Calculated properties

SrSc2O4 (space group Cmcm), Mg on Sc's site / the study of a defect (r2SCAN, against HSE06's band edges, with one trapped carrier's self-interaction removed) / formation energy of the dopant with the Fermi level at midgap 0.22 eV